{"formula": "Ge₄MgO₉", "sg": "C2, monoclinic", "xc": "PBEsol", "unit-cell volume (28 atoms) [Å³]": 323.1}
{"formula": "As₂Ni₂Yb", "sg": "Fmmm, orthorhombic", "xc": "PBEsol", "remark": "doubtful: it relaxed to a cell whose proportions differ from the given one's by over 8%", "unit-cell volume (20 atoms) [Å³]": 310.4, "volume per atom [Å³]": 15.52}
{"formula": "Ge₂SiSn", "sg": "Cm, monoclinic", "xc": "LDA", "unit-cell volume [Å³]": 565.9, "number of formula units Z": 6}
{"formula": "AgCaCuIn", "sg": "F-43m, cubic", "xc": "HSE06", "unit-cell volume [Å³]": 329.9, "number of formula units Z": 4, "volume per atom [Å³]": 20.62}
{"formula": "BeCu₃P₂", "sg": "P-4m2, tetragonal", "xc": "r²SCAN", "unit-cell volume (Z = 1) [Å³]": 78.12}
{"formula": "bismuth diselenide", "sg": "C2/m, monoclinic", "xc": "r2SCAN+D4", "unit-cell volume [Å³]": 675.6, "number of formula units Z": 8, "volume per atom [Å³]": 28.15}
{"formula": "SrCu", "sg": "C2/m", "xc": "PBEsol", "unit-cell volume [Å³]": 237.6, "number of formula units Z": 4}
{"formula": "InMgN₃Si", "sg": "Cc, monoclinic", "xc": "PET-MAD-S 1.6 (machine-learned potential)", "unit-cell volume (Z = 4) [Å³]": 290.0}
{"formula": "O₇Sc₂V₂", "sg": "C2/m, monoclinic", "xc": "MACE-MPA-0 (machine-learned potential)", "unit-cell volume [Å³]": 292.4, "number of formula units Z": 2, "volume per atom [Å³]": 13.29}
{"formula": "BLi₃", "sg": "Fm-3m, cubic", "xc": "PBE", "unit-cell volume (Z = 4) [Å³]": 180.3, "volume per atom [Å³]": 11.27}
{"formula": "CsF₄Lu", "sg": "R-3m, rhombohedral", "xc": "PBEsol", "remark": "doubtful", "unit-cell volume (hexagonal axes, Z = 3) [Å³]": 307.0}
{"formula": "SrAlAs", "sg": "Pnma", "xc": "r²SCAN", "unit-cell volume [Å³]": 314.6, "number of formula units Z": 4}
{"formula": "CaAgAsO4", "sg": "I-4", "xc": "B1WC", "unit-cell volume (14 atoms) [Å³]": 245.9}
{"formula": "Zn4TeSSe2", "sg": "Pm", "xc": "PBEsol", "unit-cell volume [Å³]": 183.2, "number of formula units Z": 1}
{"formula": "GaNbY", "sg": "P4/nmm, tetragonal", "xc": "r²SCAN", "unit-cell volume [Å³]": 131.2, "number of atoms in the cell": 6}
{"formula": "Cd₂InMg₆Se₉", "sg": "P1, triclinic", "xc": "HSEsol", "unit-cell volume (Z = 2) [Å³]": 964.8}